orthorhombic cobalt monoboride [#62] by GGA-PBEsol -> formation energy -0.5 eV/atom
monoclinic NiTi₄Hf₂Sb [#6] by r2SCAN meta-GGA -> formation energy -0.2 eV/atom
orthorhombic Ni₂Y₇Se₂ [#44] by r2SCAN meta-GGA -> formation energy -0.9 eV/atom
hexagonal In₅Sr [#191] by r2SCAN meta-GGA -> formation energy -0.3 eV/atom
cubic Cs₃SO₄Br [#215] by SevenNet-0 (machine-learned potential) -> formation energy -1.7 eV/atom
epsilon-cobalt monosilicide, r²SCAN-relaxed geometry by RPA (remark: from ferromagnetic hcp Co) -> formation energy -0.5 eV/atom; vs expt.: formation enthalpy = -24 kcal/mol (FeSi type)
monoclinic WCaS₄ [#13] by WC (remark: doubtful: it includes the strain energy of another functional's geometry) -> formation energy -1.0 eV/atom
Co5Cu2 [Immm] by r2SCAN meta-GGA -> formation energy 0.1 eV/atom